| formula | space group | method | remark | result |
|---|---|---|---|---|
| orthorhombic Lu$_{2}$IrCrO$_{8}$ (lutetium iridium chromium oxide) | #65 | DFT (PBEsol) | - | cell volume (Z = 2) 285.6 Å³; volume per atom 11.90 Å³ |
| orthorhombic Rb$_{4}$K$_{8}$SbAsBi$_{2}$ | #44 | MACE-MPA-0 (machine-learned potential) | - | cell volume 1471 Å³; number of formula units Z 2 |
| tetragonal Al$_{2}$B$_{3}$N$_{5}$ | #119 | HSE06 hybrid DFT | - | cell volume (20 atoms) 149.7 Å³; volume per atom 7.486 Å³ |
| HfMnIr2 | Pmmm | r2SCAN meta-GGA | - | cell volume (Z = 1) 62.96 Å³; volume per atom 15.74 Å³ |
| rhombohedral ordered Mg$_{0.5}$Zn$_{0.5}$O | #166 | DFT (PBEsol) | - | cell volume (hexagonal axes, 12 atoms) 115.0 Å³ |
| hexagonal LuCuO$_{2}$ (lutetium copper oxide) | #194 | r2SCAN+U | - | cell volume (Z = 2) 116.1 Å³ |
| monoclinic Re-Ni-Ga-Al compound Re$_{2}$Ni$_{4}$GaAl | #12 | DFT (PBEsol) | - | cell volume 195.8 Å³; number of formula units Z 2 |
| orthorhombic Au-In compound Au$_{2}$In | #63 | MACE-MPA-0 (machine-learned potential) | doubtful: it relaxed to a cell whose proportions differ from the given one's by over 8% | cell volume 253.8 Å³; number of formula units Z 4; volume per atom 21.15 Å³ |